At the r²SCAN+rVV10 level, a film of InGaAs2(100) [zincblende (110)] on CsBr(110) shows an interface separation energy of 0.38 J m⁻², a shortest nearest-neighbor distance across the interface of 3.19 Å and an interfacial dipole of 1.83 eV.

According to r²SCAN+rVV10, CrSnSe3 in R-3 has a magnetization of 0.29 T.

According to r²SCAN+rVV10, monoclinic K2Tl2CdCl6 in C2/m has an energy above the convex hull of 49 meV per atom, a crystal binding energy relative to isolated atoms of 3.07 eV/atom, a density ρ of 3.96 g/cm³ and a formation energy per atom including spin-orbit coupling of -1.605 eV/atom.

As measured, BiTe (Fm-3m) has a = 6.47 Å (halite, 298 K). As measured, BiTe (tsumoite, hexagonal, P-3m1) has a density of 8.16 g/cm³. At the DFT (r2SCAN) level, BiTe in Fm-3m shows a density ρ of 8.262 g/cm³, a mean distance to the closest neighbouring atom of 3.234 Å, a unit-cell edge length a of 6.468 Å and a mean bond length between the Bi site and its 6 nearest neighbours of 3.234 Å.

According to DFT (r2SCAN), trigonal NaAgRuCl6 in P-31c has an energy separation to the next valence band of the same spin of 0.38 eV.

According to DFT (r2SCAN), triclinic ordered AgTe0.5S0.5 in P1 has an energy above the convex hull of 71 meV per atom, a crystal binding energy relative to isolated atoms of 2.77 eV/atom, a density ρ of 6.82 g/cm³ and a formation energy per atom including spin-orbit coupling of -0.021 eV/atom.

According to DD-RSH-CAM, a Ga_Sr center in hexagonal Sr3GaN3 in P6_3/m (remark: further charges may be stable) has a (+1/0) level relative to the valence band maximum of 1.72 eV and a donor ionization energy (+1/0) of 0.02 eV.

According to DFT (r2SCAN), trigonal BaSnMoO6 in P312 has a formation energy of -2.30 eV/atom.

According to DFT (r2SCAN), tetragonal Cu3Ag in P4/mmm has a Drude plasma frequency of 8.7 eV, a root mean square electron velocity on the Fermi surface of 1.16 ×10⁶ m/s, a logarithmic moment ωln of the Eliashberg function of 14 meV, an Allen–Dynes root-mean-square phonon frequency ω2 of 17 meV, an EPC constant λ × second moment of the phonon energy ⟨ω²⟩ of 47 meV² and a phonon energy at 50% of the integrated e-ph coupling strength λ of 15 meV.

At the hybrid DFT (HSE06) level, a (101)-oriented surface of orthorhombic SrBiO2Br in Cmcm (SrBiO2Br termination above SrBiO2Br, from the bulk band edges) shows an E_vac − E_CBM of 1.34 eV.

At the HSE06+SOC level, tetragonal AgCuCdGeSe4 in I-4 shows a relaxation-time-normalized electrical conductivity of the undoped crystal at 600 K of 0.0021 ×10¹⁸ per Ω m s and a relaxation-time-normalized electrical conductivity of the undoped crystal at 900 K of 0.048 ×10¹⁸ per Ω m s.

At the hybrid DFT (HSE06) level, triclinic Tl2Cu3(SeO3)6 in P-1 shows a calculated bandgap energy of 3.48 eV.